crystal, space group, functional, result
hexagonal CrSi2, -, MS2, cell volume V 104.3 Å³; number of atoms in the cell 9
AuCuZn2, Pmmn, HSEsol, volume of the conventional unit cell 112.0 Å³; number of atoms in the cell 8; volume per atom 14.00 Å³